Compound & Space group & Theory & σ_abs at the first F K-edge XAS peak (BSE) [Mb] \\
\hline
XeF2 & #139 & the Bethe-Salpeter equation for an X-ray absorption spectrum (on r2SCAN's bands) & 2.65 \\